Compound & Space group & Case & Theory & Remark & Result \\
\hline
La2SnO & Cmcm & temperature: 300 & Boltzmann equation in r2SCAN & - & mean fractional phonon linewidth at T = 300 K from r²SCAN Boltzmann transport calculations 2.68 %; r2SCAN BTE coherent share of κ_lat at 300 K 4.00 % \\
Ba20Al5Ru7O44 & Pm & - & DFT-r2SCAN & - & per-atom electron population of the occupied Ba(5p) states 5.9; DOS-weighted average of E − EF over occupied Ba 5p states -12.24 eV; per-atom electron population of the occupied Al(3p) states 0.7; DOS-weighted average of E − EF over occupied Al 3p states -4.11 eV; per-atom electron population of the occupied Ru(4d) states 5.7; DOS-weighted average of E − EF over occupied Ru 4d states -4.70 eV \\
In12P10S3 & Cc & - & r2SCAN+rVV10 & - & E_form -0.42 eV/atom \\
ZnBe2S3 & Fdd2 & Zn antisite on the S site (Zn(S)), 16b (0.02, 0.08, 0.62) & DD-RSH-CAM & - & trap level Et − Ev (+2/+1) 2.52 eV; trap depth Ec − Et (+2/+1) 2.17 eV; trap level Et − Ev (+1/0) 2.99 eV; trap depth Ec − Et (+1/0) 1.70 eV; trap level Et − Ev (0/-1) 3.71 eV; trap depth Ec − Et (0/-1) 0.98 eV \\
Zr2Al3 & Fdd2 & - & DFT-r2SCAN & - & bulk modulus B0 115 GPa \\
Mg3CrN3 & Cmcm & - & DFT-r2SCAN & - & energy above the hull (EAH) 88 meV per atom; atomisation energy per atom 4.10 eV/atom; crystallographic density Dx 3.41 g cm⁻³ \\
Eu3Os2O10 & C2/m & - & DFT-r2SCAN & - & minimum osmium–oxygen bond distance d_min 1.87 Å; minimum europium–oxygen bond distance d_min 2.34 Å \\
LaYO2Te & I4mm & - & DFT-r2SCAN & - & 11 component of the elastic stiffness tensor in Voigt notation 172 GPa; 12 component of the elastic stiffness tensor in Voigt notation 41.7 GPa; 13 component of the elastic stiffness tensor in Voigt notation 41.3 GPa; 33 component of the elastic stiffness tensor in Voigt notation 120 GPa; 44 component of the elastic stiffness tensor in Voigt notation 14.6 GPa; 66 component of the elastic stiffness tensor in Voigt notation 57.0 GPa \\
LaScAl2O6 & Imm2 & +1.6% biaxial strain in the (001) plane & DFT-r2SCAN & - & electron effective mass 1.62 m0 \\
La4Ag5Au & Amm2 & - & DFT-PBEsol & - & E_form -0.33 eV/atom \\
ScHfRuZn & P4mm & - & DFT-r2SCAN & - & imaginary dielectric function ε2 (interband only) at 0.5 eV 12; imaginary dielectric function ε2 (interband only) at 0.75 eV 11; imaginary dielectric function ε2 (interband only) at 1 eV 14; imaginary dielectric function ε2 (interband only) at 1.25 eV 17; imaginary dielectric function ε2 (interband only) at 1.5 eV 23; imaginary dielectric function ε2 (interband only) at 2 eV 23 \\
CaMgCu2Ge2 & P-3m1 & - & DFT-r2SCAN & - & G-modulus 48.0 GPa; Young's modulus E 119 GPa; lateral contraction ratio ν 0.24; crystallographic density Dx 5.27 g cm⁻³; bulk modulus 71.6 GPa; universal elastic anisotropy index 0.72 \\
SrAl2Se4 & I422 & in the CaAl2Se4 lattice & rSCAN & - & calculated band-gap energy 3.44 eV \\
Pt3Sn4 & C2/m & - & DFT-r2SCAN & - & calculated band-gap energy 0.00 eV \\
Bi2(SeO3)2(SeO4) & C2/c & Cl substituting for O (Cl(O)), at (0.21, 0.4, 0.02), Wyckoff 8f, μi from equilibrium with the crystal's decomposition phases & r2SCAN with HSE06 band edges & - & defect formation energy at the valence band maximum (q = +1) 0.24 eV; defect formation energy at the valence band maximum (q = 0) 2.72 eV; defect formation energy at the valence band maximum (q = -1) 5.91 eV \\
Ni6MoO9 & R-3 & - & r2SCAN+U & - & magnetization M 0.00 μB per atom \\
Ba3AsBr3 & Pm-3m & - & r2SCAN+D3(BJ) & - & atomic volume 40.8 Å³ per atom \\
Ba2GaO3 & P-1 & - & DFT-r2SCAN & - & crystallographic density Dx 5.30 g cm⁻³; energy relative to competing phases 66 meV per atom; atomisation energy per atom 5.05 eV/atom \\
RbKAu2SeS & Amm2 & +1% equibiaxial strain in (001) & DFT-PBEsol & - & atomic volume 29.9 Å³ per atom \\
CsHgHF6 & Cm & - & DFT-r2SCAN & - & magnitude of the H quadrupole coupling constant 0.125 MHz; maximum hydrogen nuclear quadrupole resonance (NQR) frequency 0.095 MHz \\
cubic perovskite CsHgF3(110) & - & top layer half a layer of F, then CsHgF & DFT-r2SCAN & - & surface relaxation Δz of the outer F atoms (relative to the slab center, outward positive) -0.38 Å \\
CaAg2SnSe4 & I-42m & in the CaAg2SnS4 lattice & DFT-PBEsol & doubtful & directionally averaged hole effective mass (harmonic mean) 0.507 m0 \\
Cd0.75Mg0.25SiAs2 & I-42d & chemically disordered alloy & DFT-HSE06 & - & calculated band-gap energy 1.66 eV \\
Ba4Sr3Ca2 & C2/m & - & DFT-r2SCAN & - & plasma energy ħω_p 1.39 eV; Fermi velocity vF (rms) 2.47 ×10⁵ m/s; resistivity–mean free path product (ρλ) 68.4 ×10⁻¹⁶ Ω m²; smallest principal plasma frequency 1.26 eV; largest principal value of ωp 1.56 eV; resistivity × MFP along the best axis 55.2 ×10⁻¹⁶ Ω m² \\
CeHfO4 & I4_1/a & - & DFT-r2SCAN & - & crystallographic density Dx 8.50 g cm⁻³; energy relative to competing phases 70 meV per atom; atomisation energy per atom 7.31 eV/atom \\
YHf3Ru4 & R-3m & - & DFT-r2SCAN & - & imaginary dielectric function ε2 (interband only) at 3 eV 15; imaginary dielectric function ε2 (interband only) at 5 eV 13 \\
Ag2SbInTe4 & C2 & - & r2SCAN+D3(BJ) & doubtful: it includes the strain energy of another functional's geometry & E_form -0.10 eV/atom \\
ZnRuO4 & P2/c & - & Boltzmann equation in r2SCAN & without scattering by spins & anisotropy factor κ_lat(max)/κ_lat(min) at T = 300 K from the BTE with the r2SCAN meta-GGA 2.14; κ_lat along the lowest-conductivity axis (T = 300 K, BTE, r²SCAN) 3.52 W m-1 K-1; isotropic average of the lattice thermal conductivity tensor at 300 K (Boltzmann transport, r2SCAN meta-GGA) 5.11 W m-1 K-1; r²SCAN κl,avg at T = 300 K and grain size d = 50 nm 3.5 W m-1 K-1 \\
LaS2 & Pnma & P on S's site, site 4c at 0.39 0.25 0.14 & r2SCAN with HSE06 band edges & further charges may be stable & trap level Et − Ev (+1/-1) 0.29 eV; trap depth Ec − Et (+1/-1) 1.02 eV \\
ZrNbTiN3 & P6_322 & - & DFT-r2SCAN & - & electrical resistivity at 300 K 54.2 μΩ-cm \\
BaAuCmSe3 & Cmcm & - & r2SCAN+rVV10 & - & largest local spin moment inside an integration sphere 6.74 Bohr magnetons; energy of the lowest competing magnetic order relative to the lowest altermagnetic order -0.7 meV per magnetic atom \\
RuOI2 & Immm & - & r2SCAN+rVV10 & - & ρλ product along the least favorable axis 219 ×10⁻¹⁶ Ω m² \\